Simulation summary

| crystal | space group | case | theory | remark | result |
|---|---|---|---|---|---|
| SiZn3 | Pmmm | fixed Cu3Si cell | PBEsol | - | electron-phonon coupling constant λ 0.422; electron MFP at room temperature 17.40 nm |
| BaDy2O5Pd | P4/mbm | Pd_Ba center | r2SCAN with HSE06 band edges | 4f levels left out | (−1/−2) defect level above the top of the valence band 2.71 eV; (−1/−2) defect level below the bottom of the conduction band 1.18 eV |